First-principles data

formula	symmetry	theory	remark	net moment per formula unit [μB]
Al3Co8In3Mn2	Pm, monoclinic	HSE06 hybrid DFT	another spin order may be lower	17.58
AuIn2La6	P-62m, hexagonal	GGA-PBEsol	-	0.00